First-principles data

r2SCAN predicts that CaSF (No. 64) has a nearest-neighbour spacing d(S–S) of 2.10 angstrom and a nearest-neighbour Ca–F distance of 2.34 angstrom.

r2SCAN+U predicts that cobalt pyroborate (No. 2) has a nearest-neighbour B–O distance of 1.34 angstrom and a nearest-neighbour Co–O distance of 2.00 angstrom.

r2SCAN gives IrNi2Mo (No. 119) a nearest-neighbour Mo–Ni distance of 2.60 angstrom and a nearest-neighbour Ni–Ir distance of 2.60 angstrom.